Compound  Symmetry  Case  Functional  Remark  Result
rock-salt lead monotelluride  -  (111)-oriented surface, terminated by a half-occupied layer of Te, with Pb beneath  r2SCAN+rVV10  -  mean of the two principal surface stresses (tension positive) 0.3 N/m
LaRh2Sn2  #129  -  r2SCAN  -  lanthanum 5d density of states at the Fermi energy per eV per lanthanum atom 0.79; lanthanum 4f density of states at the Fermi energy per eV per lanthanum atom 0.090; rhodium 4d density of states at the Fermi energy per eV per rhodium atom 0.55; tin 5s density of states at the Fermi energy per eV per tin atom 0.048; tin 5p density of states at the Fermi energy per eV per tin atom 0.43
GdSI  #59  -  r2SCAN+rVV10  -  absolute value of the spin moment μ_S at the Gd site (SOC included) 6.94 Bohr magnetons
HfMoNiSi2  #119  same cell size and shape as HfCoNiSi2  HSE12  -  theoretical band gap E_g 0.0 eV
a-Pb0.14Te0.86Ox  -  -  r2SCAN  a learned potential made the glass  low-frequency dielectric constant 23.417
MgAu2  #63  -  r2SCAN  -  density of states at the Fermi level 0.28 per eV per atom
LiSb(BO3)2  P21/c  -  r2SCAN shifted to the HSE06 gap  -  long-wavelength refractive index 1.73; electronic part of the relative permittivity (ε_el) 2.99; n(589 nm) 1.75; long-wavelength birefringence 0.073; refractive-index anisotropy at 589 nm 0.077; Abbe number 57
orthorhombic Sn2S3(101)/tetragonal Ga2AsP(100) [zincblende (110)]  -  -  r2SCAN+rVV10  -  work of separation 0.30 J m⁻²; shortest interfacial contact distance 2.65 Å; interfacial dipole shift -0.62 eV
Fd-3m La2Hf2O7(110) on Cc Ga2Se3(010)  -  -  r2SCAN+rVV10  -  work of separation 0.756 J m⁻²; shortest interfacial contact distance 1.84 Å; interfacial dipole shift -1.20 eV
Zr2SiAs3  #115  -  r2SCAN  -  average net Bader charge per Zr atom 1.65 e; average net Bader charge per Si atom -0.24 e; average net Bader charge per As atom -1.02 e
Sr4Ir4TlCdSi2  #107  -  r2SCAN+SOC  -  average volume per atom 24 Å³/atom
Eu2Sn  #194  -  r2SCAN  -  tin site moment -0.18 Bohr magnetons
LaZnFeTiO6  #7  -  r2SCAN+U shifted to the HSE06 gap  -  long-wavelength refractive index 2.14; electronic part of the relative permittivity (ε_el) 4.57; n(589 nm) 2.21; long-wavelength birefringence 0.049; refractive-index anisotropy at 589 nm 0.053; Abbe number 23
Ga2NP  #156  (10-10)-plane biaxial strain: +2.4%  PBEsol  -  average volume per atom 16 Å³/atom
NiAlSi  #64  (011)-oriented surface, treated as non-magnetic  r2SCAN  -  WF 4.6 eV
ordered K0.5Na0.25Li0.25CuSe  #12  -  r2SCAN+D3(BJ)  -  harmonic average of the effective mass of holes over crystal directions 0.232 m_0